First-principles data

film of bcc Na(110) on trigonal Ti6O(0001), lattice match 2 by r2SCAN+rVV10 => separation work 1.37 J m⁻², shortest nearest-neighbor distance across the interface 3.02 Å, contact potential difference Φ(Na) − Φ(Ti6O) -1.71 eV
Fm-3m Ag(110) on P63/mmc LiO(10-10) by r2SCAN+rVV10 (remark: this method failed a lab check: work of separation) => separation work 0.730 J m⁻²